Calculated properties

We ran r2SCAN with HSE06 band edges on Fe on Ca's site in SrCa5O6 (space group C2/m) (site 4h at 0 0.17 0.5) and found that its number of unpaired electrons (q = +3) is 3, its number of unpaired electrons (q = +2) is 4, its number of unpaired electrons (q = +1) is 5, its number of unpaired electrons (q = 0) is 4 and its number of unpaired electrons (q = -1) is 3.
We ran r²SCAN on intermetallic LaMnGa3 (space group I-4m2) and found that its avg. Im ε_inter for λ from 800 to 2500 nm is 29.
When the copper nickel fluoride CuNiF2 (space group R-3m) is calculated with r2SCAN+U+rVV10, the wavelength of the dip in R(λ) is 490 nm and the reflectance at the dip is 29 %.
We ran r²SCAN on zeta-Cu10Sn3 (space group P63/m) and found that its Fermi-level DOS including spin-orbit effects is 0.22 per eV per atom.
We ran r²SCAN on the copper niobium oxide Cu3NbO4 (space group I-42m) and found that its reflectance at 450 nm is 41 %, its reflectance at 550 nm is 34 %, its reflectance at 633 nm is 29 % and its reflectance at 650 nm is 28 %.
We ran r²SCAN on Mg6In5Sn (space group Cmmm) and found that its EFG V_zz (Sn) is -8.12 ×10²¹ V/m² and its quadrupole asymmetry parameter for tin is 0.09.
When Ba2Au3InGe4 (space group P-4m2) is calculated with r²SCAN, the EFG V_zz (Ba) is 4.20 ×10²¹ V/m², the quadrupole asymmetry parameter for barium is 0.70, the Ba quadrupolar coupling constant C_Q (absolute value) is 24.0 MHz, the highest ν_NQR(Ba) is 12.9 MHz, the EFG V_zz (In) is -8.78 ×10²¹ V/m² and the quadrupole asymmetry parameter for indium is 0.00.
We ran r²SCAN on MgZr(BO3)2 (space group R-3) and found that its calculated band-gap energy is 4.84 eV.
When the barium bismuth niobium oxide Ba2BiNbO6 (space group C2/m) is calculated with r²SCAN, the C11 is 224 GPa, the C12 is 75.1 GPa, the C13 is 100 GPa, the C22 is 209 GPa, the C23 is 109 GPa and the C33 is 214 GPa.
When the copper cadmium gallium sulfide CuCdGaS3 (space group Cm) is calculated with AMSET without the carriers' screening of phonons (r2SCAN's bands fitted to HSE06's, with spin-orbit coupling), the n-type carrier mobility at 900 K computed with AMSET is 68 cm² V⁻¹ s⁻¹, the peak n-type thermoelectric power factor S²σ at 900 K from AMSET is 5.8 μW/(cm K²), the AMSET-predicted Seebeck coefficient α at 900 K for 10¹⁹ cm⁻³ electron doping is -232 μV K⁻¹, the maximum n-type thermoelectric figure of merit at 900 K for an assumed κ_L is 0.40, the AMSET electron mobility along the second-best axis at 900 K is 67 cm² V⁻¹ s⁻¹ and the intrinsic electron–polar-phonon scattering rate at 900 K is 109.5 per ps.
When Sr2GaSbAs (space group P21/m) is calculated with r2SCAN+rVV10, the avg. Im ε_inter for λ from 800 to 2500 nm is 4.3.
We ran r2SCAN+U on the calcium molybdenum oxide Ca2MoO4 (space group Pbca) (at 600 K) and found that its cutoff frequency for 50% of the phonon heat transport is 79 cm^-1 and its cutoff frequency for 90% of the phonon heat transport is 229 cm^-1.
When the yttrium scandium oxide YSc3O6 (space group P21/m) is calculated with r²SCAN, the m_e* along b is 0.71 m₀, the effective mass of electrons at an angle of 33° to the normal of the ab plane is 1.2 m₀ and the effective mass m_n* for electrons 33° away from the a axis is 1.8 m₀.
When the potassium barium uranium selenide K2Ba2USe6 (space group C2/m) is calculated with r2SCAN+rVV10, the minimum uranium–selenium bond distance d_min is 2.69 Å, the minimum barium–selenium bond distance d_min is 3.22 Å and the minimum potassium–selenium bond distance d_min is 3.27 Å.
When the barium zinc tin sulfide Ba2ZnSnS5 (space group Cmc21) (at 600 K) is calculated with r2SCAN+rVV10, the 3rd-order/2nd-order force ratio in percent for thermal displacements with classical statistics is 29, the four-phonon share of heat-carrying phonon scattering in per cent is 13 and the wave-like tunneling share of κ_L in percent is 26.
We ran r2SCAN+rVV10 on cubic PdCu3(100) on top of tetragonal Ba3SiO5(001) (remark: this method failed a lab check: work of separation) and found that its work of separation per unit area is 1.08 J/m^2.
We ran r²SCAN on Au2GeBi (space group Pmmn) and found that its Drude plasma energy ħΩ_p is 6.43 eV, its root-mean-square Fermi velocity is 10.1 ×10⁵ m/s, its ρ_0 × λ is 12.6 ×10⁻¹⁶ Ω m², its plasma frequency along the direction where it is lowest is 6.01 eV, its ħω_p (max) is 6.95 eV and its electrical resistivity times electron mean free path (ρ·λ) for transport along the best axis is 10.9 ×10⁻¹⁶ Ω m².
When the calcium zirconium arsenide CaZrAs2 (space group R-3m) is calculated with r²SCAN, the ratio of absorption cross-section to particle volume for a small sphere suspended in water at wavelengths of 400 to 700 nm is 16 μm²/μm³ and the ratio of absorption cross-section to particle volume for a small sphere suspended in water at wavelengths of 700 to 1350 nm is 4.4 μm²/μm³.
We ran HSE06 on non-crystalline (SiO2)0.734(La2O3)0.266 (remark: a learned potential made the glass) and found that its calculated band gap E_g including band-tail states is 5.740 eV.
We ran r2SCAN+rVV10 on Tl2InGaTe4 (space group I-42m) and found that its EFG V_zz (Tl) is -4.30 ×10²¹ V/m², its quadrupole asymmetry parameter for thallium is 0.28, its EFG V_zz (In) is -2.68 ×10²¹ V/m², its quadrupole asymmetry parameter for indium is 0.00, its In quadrupolar coupling constant C_Q (absolute value) is 50.0 MHz and its highest ν_NQR(In) is 8.34 MHz.
When Bi2AsS2 (space group C2/m) is calculated with MACE-MPA-0 (machine-learned potential), the mean atomic volume is 26.9 Å³ per atom.
We ran PBEsol on Cd substituting for Zn in Y2Co2Zn (space group P4/mbm) (1 in 6) (remark: doubtful: two programs disagree under PBEsol) and found that its total magnetic moment per cell is 0.413 μ_B and its maximum local spin moment is 0.366 μ_B.
When Cs4K2SbP (space group P-6m2) (+2% uniaxial strain along [0001]) is calculated with PET-OMAD-S+D3(BJ) (machine-learned potential), the ΔE vs. the undeformed cell is 1.396 meV atom⁻¹ and the axial stress under uniaxial loading (tensile positive) is 0.527 GPa.
We ran PBEsol on intermetallic LaRuPb (space group P4/nmm) and found that its enthalpy of formation is -0.28 eV/atom.
We ran r2SCAN+rVV10 on Pnma NaMgF3(010) on I-42d ZnSiAs2(100) and found that its work of separation per unit area is 0.25 J/m^2, its shortest nearest-neighbour distance across the interface is 2.80 Å and its dipole potential step across the interface is 0.56 eV.
When the strontium cadmium hydride Sr2CdH6 (space group Fm-3m) is calculated with r2SCAN+D3(BJ) (remark: without LO-TO splitting), the highest Γ-point phonon frequency is 1325 cm^-1.
We ran r²SCAN on intermetallic ZnIn (space group Pm-3m) and found that its reflectance at 450 nm is 97 %, its reflectance at 550 nm is 97 %, its reflectance at 633 nm is 97 % and its reflectance at 650 nm is 97 %.
When the magnesium cadmium tin fluoride MgCdSnF6 (space group P312) is calculated with r²SCAN, the minimum magnesium–fluorine bond distance d_min is 2.00 Å, the minimum cadmium–fluorine bond distance d_min is 2.23 Å and the minimum tin–fluorine bond distance d_min is 2.42 Å.
When Cu on CdS(0001) is calculated with r²SCAN, the interfacial energy γ is 0.840 J/m^2.
We ran r2SCAN+rVV10 with HSE06 band edges on In on Bi's site in BiIn3S4 (space group Cc) (in the growth that favours it most) and found that its defect formation energy at the valence band maximum (q = +2) is -1.87 eV, its defect formation energy at the valence band maximum (q = +1) is -0.71 eV and its defect formation energy at the valence band maximum (q = 0) is 0.48 eV.
We ran PBEsol on the europium gold germanide Eu2AuGe (space group Fm-3m) and found that its average DOS within approximately ±0.2 eV of the Fermi level is 3.242 states/eV per atom, its ⟨v_F⟩ is 0.797 10⁵ m/s, its spin polarisation near the Fermi level is 87.66 % and its maximum local spin moment is 6.472 μ_B.
We ran r2SCAN+rVV10 on C10H14MnN8O2 (space group P-1) and found that its O quadrupolar coupling constant C_Q (absolute value) is 7.45 MHz and its highest ν_NQR(O) is 2.08 MHz.